First-principles data

ZnNi4U (space group No. 216), +2.4% biaxial strain in (001), no Poisson relaxation
functional: DFT-r2SCAN
reflectance at 589 nm: 59.62 %
index of refraction at 589 nm: 3.557
k at 589 nm: 3.804
index of refraction at 193 nm: 1.314
k at 193 nm: 2.461

NbTaK2O6 (space group No. 160), m/n superlattice, m = 1, n = 1
functional: DFT-r2SCAN
remark: doubtful: two programs disagree under PBEsol
reflectance at 589 nm: 16.59 %
index of refraction at 193 nm: 1.053
k at 193 nm: 1.469
lab value: KTa0.5Nb0.5O3 (alloy): refractive index = 2.275 (film, at 488 nm)

Mo2TiS2Se4 (space group No. 156)
functional: r2SCAN+D3(BJ)
reflectance at 589 nm: 38.08 %
index of refraction at 589 nm: 4.090
k at 589 nm: 0.716
index of refraction at 193 nm: 1.303
k at 193 nm: 2.155

BaYAg4 (space group F-43m)
functional: DFT-r2SCAN
reflectance at 589 nm: 58.82 %
index of refraction at 589 nm: 1.625
k at 589 nm: 2.982
index of refraction at 193 nm: 0.859
k at 193 nm: 1.674